When tetragonal LaZnAl₂Si (I4mm) is calculated with r²SCAN, the highest phonon energy is 41 meV. When cubic RbCaCl₃ (Pm3̄m) is calculated with optB88-vdW, the volume is 30.5 Å³/atom.